GaSCl [R3m] was studied in HSE06+D3, where its calculated smallest direct gap equals 3.930 eV, its shear modulus (Hill average) equals 13.60 GPa, its Young's modulus (Hill average) equals 34.27 GPa, its elastic constant C11 equals 92.73 GPa, its elastic constant C12 equals 25.67 GPa and its elastic constant C13 equals 3.97 GPa. Within r2SCAN with HSE06's shift, amorphous Ag–Sb–Te (9 at.% Ag, 22 at.% Sb and 69 at.% Te) (remark: a learned potential made the glass; this method failed a lab check: Tauc gap, between like materials) is found to have a calculated Tauc gap of 0.475 eV. AgGe2SbTe4 [R3m] was studied in DFT-HSE06, where its calculated least direct gap equals 0.90 eV. Within DFT-r2SCAN, Hf6Rh5Ir [Immm] is found to have a volume of 17.3 Å³ per atom.